Formula  Space group  System  Theory  Result
orthorhombic Ca3Li2N6  Pmma  -  r²SCAN  colour parameter L* 75; redness (a*) 1; b* 18; chroma (C*ab) 18
tetragonal Al3Pd4La2Si  P-4m2  using the La2Pd4Ga3Si cell parameters  PBEsol  bulk modulus B 114 GPa